Calculated properties

Within GGA-PBEsol, ordered K<sub>0.5</sub>Rb<sub>0.5</sub>CdIrCl<sub>6</sub> [C2] is found to have a unit cell volume (36 atoms) of 1024 Å³ and a volume per atom of 28.45 Å³.
Tl<sub>2</sub>Fe<sub>2</sub>O<sub>3</sub>(OH)<sub>4</sub>·H<sub>2</sub>O [P1] was studied in r2SCAN+U+rVV10, where its unit cell volume equals 399.6 Å³, its number of formula units Z equals 2 and its volume per atom equals 11.10 Å³.
Within r²SCAN, MoFeSr2O6 [Fm-3m, cubic] is found to have a unit cell volume (40 atoms) of 491.6 Å³ and a volume per atom of 12.29 Å³.
Within r²SCAN, LiBO2 [I-42d] is found to have a unit cell volume of 114.1 Å³, a number of atoms in the cell of 16 and a volume per atom of 7.130 Å³.